Task: estimate the DFT-r2SCAN result for CuGa3Cr8Se16 [P-4m2].
Answer: energy above hull 16 meV/atom, cohesive energy 3.66 eV/atom, states at Fermi level 0.24 per eV per atom, unenhanced Sommerfeld coefficient 16.0 mJ/(mol K²) and density 5.48 g/cm³

Task: estimate the DFT-r2SCAN result for Sc4NiRu2 [No. 166].
Answer: energy above hull 107 meV/atom, cohesive energy 5.21 eV/atom, states at Fermi level 0.42 per eV per atom, unenhanced Sommerfeld coefficient 6.93 mJ/(mol K²) and density 5.78 g/cm³

Q: What does DFT-r2SCAN give for TiCrFe [No. 38]?
A: The energy above hull is 154 meV/atom, the cohesive energy is 4.28 eV/atom, the states at Fermi level is 0.74 per eV per atom, the unenhanced Sommerfeld coefficient is 5.25 mJ/(mol K²) and the density is 6.56 g/cm³.

Q: What does DFT-r2SCAN give for Cs2LaMg3F12 [No. 166]?
A: The energy above hull is 62 meV/atom, the cohesive energy is 4.70 eV/atom, the states at Fermi level is 0.50 per eV per atom, the unenhanced Sommerfeld coefficient is 21.4 mJ/(mol K²) and the density is 4.07 g/cm³.

Task: estimate the DFT-r2SCAN result for Mo2Ga2Al7 [C2/m].
Answer: energy above hull 91 meV/atom, cohesive energy 4.00 eV/atom, states at Fermi level 0.26 per eV per atom, unenhanced Sommerfeld coefficient 6.7 mJ/(mol K²) and density 4.92 g/cm³

Q: What does DFT-r2SCAN give for TiCo4Pt [No. 216]?
A: The energy above hull is 53 meV/atom, the cohesive energy is 5.16 eV/atom, the states at Fermi level is 1.11 per eV per atom, the unenhanced Sommerfeld coefficient is 15.66 mJ/(mol K²), the density is 10.73 g/cm³ and the formation energy with spin-orbit coupling is -0.280 eV/atom.

Q: What does DFT-r2SCAN give for YSc3Au4 [No. 166]?
A: The energy above hull is 24 meV/atom, the cohesive energy is 4.60 eV/atom, the states at Fermi level is 0.56 per eV per atom, the unenhanced Sommerfeld coefficient is 10.48 mJ/(mol K²), the density is 10.29 g/cm³ and the formation energy with spin-orbit coupling is -0.894 eV/atom.

Task: estimate the DFT-r2SCAN result for Ta2WMn [No. 225].
Answer: energy above hull 91 meV/atom, cohesive energy 6.81 eV/atom, states at Fermi level 0.49 per eV per atom, unenhanced Sommerfeld coefficient 4.60 mJ/(mol K²), density 15.92 g/cm³ and formation energy with spin-orbit coupling -0.027 eV/atom

Task: estimate the r²SCAN+rVV10 result for CsBeCrTe3 [Cmcm].
Answer: energy above hull 15 meV/atom, cohesive energy 3.35 eV/atom, states at Fermi level 0.13 per eV per atom, unenhanced Sommerfeld coefficient 1.92 mJ/(mol K²), density 5.28 g/cm³ and formation energy with spin-orbit coupling -0.688 eV/atom

Task: estimate the DFT-r2SCAN result for Sr2AgPtO6 [No. 14].
Answer: energy above hull 80 meV/atom, cohesive energy 4.40 eV/atom, states at Fermi level 0.44 per eV per atom, unenhanced Sommerfeld coefficient 10.3 mJ/(mol K²), density 7.12 g/cm³ and formation energy with spin-orbit coupling -1.503 eV/atom

Q: What does DFT-r2SCAN give for Ti3ON [No. 161]?
A: The energy above hull is 51 meV/atom, the cohesive energy is 6.28 eV/atom, the states at Fermi level is 0.58 per eV per atom, the unenhanced Sommerfeld coefficient is 6.85 mJ/(mol K²) and the density is 5.19 g/cm³.

Task: estimate the r²SCAN+U result for SrCa7Mn7TiO21 [No. 1].
Answer: energy above hull 97 meV/atom, states at Fermi level 0.08 per eV per atom, unenhanced Sommerfeld coefficient 7.0 mJ/(mol K²) and density 4.24 g/cm³